First-principles data

formula & space group & method & remark & result \\
\hline
barium zinc fluoride & Cmc21 & DFT (r2SCAN) & - & unit cell volume 355.7 Å³; number of atoms in the cell 24; volume per atom 14.82 Å³ \\
Y2NiRh3Ge4 & P-4m2 & DFT (r2SCAN) & - & volume of the unit cell 170.9 Å³; number of formula units Z 1 \\
Ag2Sc4O7 & P63/mmc & r2SCAN+rVV10 & - & cell volume 346.3 Å³; number of formula units Z 2 \\
NaScGeO4 & Pnma & DFT (r2SCAN) & - & cell volume V 371.6 Å³; number of formula units Z 4 \\
BaZnP2 & I4/mmm & DFT (r2SCAN) & - & cell volume V (Z = 4) 364.3 Å³ \\
LiH3SO & C2/m & rev-vdW-DF2 & - & unit cell volume (24 atoms) 275.5 Å³ \\
In2AlAs3 & P3m1 & DFT (PBE) & - & volume of the conventional unit cell (6 atoms) 165.7 Å³ \\
Nb2RuZn & P4/mmm & OFR2 & - & cell volume 62.81 Å³; number of atoms in the cell 4 \\
Zn2VN3 & Cmc21 & DFT (r2SCAN) & - & cell volume V 275.0 Å³; number of formula units Z 4; volume per atom 11.46 Å³ \\
Sc6Cu2O & C2/m & DFT (r2SCAN) & - & volume of the conventional unit cell 329.9 Å³; number of formula units Z 2 \\
WNi5PtCu5 & Cm & PET-MAD-S 1.6 (machine-learned potential) & - & cell volume V 281.2 Å³; number of atoms in the cell 24 \\
Ge2Nb2O7 & C2/m & DFT (PBEsol) & - & unit cell volume (22 atoms) 275.7 Å³ \\
orthorhombic potassium tetrathioantimonate & - & r2SCAN+rVV10 & - & conventional cell volume 908.2 Å³; number of atoms in the cell 32 \\
CoAl6Ge2 & P-62c & MACE-MPA-0 (machine-learned potential) & - & conventional cell volume (18 atoms) 290.6 Å³ \\
Ta3Nb5 & Im-3m & DFT (r2SCAN) & - & unit cell volume 288.7 Å³; number of atoms in the cell 16 \\
K2S & Fm-3m & DFT (PBEsol) & - & cell volume 394.8 Å³; number of formula units Z 4; volume per atom 32.90 Å³ \\
YNb5VSn6 & Cmm2 & DFT (r2SCAN) & - & volume of the conventional unit cell 543.2 Å³; number of formula units Z 2 \\
K3OsN3 & P63/m & DFT (r2SCAN) & - & volume of the conventional unit cell 321.4 Å³; number of atoms in the cell 14 \\
RbLaBe4N4 & P4/nbm & DFT (r2SCAN) & - & cell volume 263.4 Å³; number of formula units Z 2; volume per atom 13.17 Å³ \\
Fe4VSe5 & P21/m & r2SCAN+rVV10 & - & volume of the conventional unit cell (Z = 2) 397.4 Å³ \\
As2Sb2Se3Te3 & Pm & MACE-MPA-0 (machine-learned potential) & doubtful: it relaxed to a cell whose proportions differ from the given one's by over 8% & unit-cell volume 305.4 Å³; number of formula units Z 1 \\
SrIn2GeO6 & P-1 & DFT (r2SCAN) & - & unit cell volume (Z = 4) 555.6 Å³ \\
SnGeSi & P3m1 & DFT (r2SCAN) & - & unit cell volume (Z = 2) 154.4 Å³ \\
NiCuAl2 & R3m & HSE12s+SOC & - & volume of the unit cell (hexagonal axes, Z = 3) 160.5 Å³ \\